La8NSe4S3 in R-3m was studied in r²SCAN+rVV10, where its cell volume (hexagonal axes, 48 atoms) equals 1239 Å³.
the beryllium silver tin selenide BeAg2SnSe4 in I-4 was studied in r2SCAN, where its cell volume (16 atoms) equals 392.1 Å³.
the indium gallium aluminum oxide In2GaAlO6 in P-6m2 was studied in PBE+D4, where its cell volume equals 113.9 Å³, its number of formula units Z equals 1 and its volume per atom equals 11.39 Å³.
the Ti-Ni compound Ti2Ni in I4/mmm was studied in EAM (force field), where its cell volume (6 atoms) equals 92.16 Å³.
Ti3Cu4 in I4/mmm was studied in SevenNet-l3i5 (machine-learned potential), where its cell volume equals 195.7 Å³, its number of atoms in the cell equals 14 and its volume per atom equals 13.98 Å³.
ordered Ge0.5Si0.5O2 in Cmmm was studied in PET-OMat-S (machine-learned potential), where its cell volume (12 atoms) equals 106.4 Å³.
Within PET-OMAD-S (machine-learned potential), the yttrium gallium oxide YGaO3 in R3c is found to have a cell volume (hexagonal axes, Z = 6) of 337.4 Å³.
cubic K2MnF6 was studied in r²SCAN+U, where its cell volume (Z = 4) equals 535.3 Å³ and its volume per atom equals 14.87 Å³.
Within HSEsol, double perovskite Cs2TlAgBr6 is found to have a cell volume of 1336 Å³ and a number of atoms in the cell of 40.
the scandium titanium cadmium antimonide Sc2Ti2CdSb in I4mm was studied in r2SCAN, where its cell volume equals 257.9 Å³ and its number of atoms in the cell equals 12.
Within r²SCANh, CuAu-ordered In0.5Ga0.5P in P-4m2 is found to have a cell volume (4 atoms) of 91.00 Å³ and a volume per atom of 22.75 Å³.
Within r2SCAN, the Pd-Bi compound Pd2Bi in Cmc2_1 is found to have a cell volume (Z = 8) of 456.8 Å³.
the manganese bromide MnBr2 in P4/nbm was studied in r2SCAN, where its cell volume equals 313.2 Å³ and its number of formula units Z equals 4.
Within HSE06, Cs4BaSr3Bi4 in I-42m is found to have a cell volume of 1248 Å³ and a number of formula units Z of 2.
zinc-blende CdTe in F-43m was studied in LDA, where its cell volume (Z = 4) equals 263.2 Å³ and its volume per atom equals 32.90 Å³.
Sc2TaCo in Imm2 was studied in PET-OMat-S (machine-learned potential), where its cell volume (Z = 2) equals 146.9 Å³.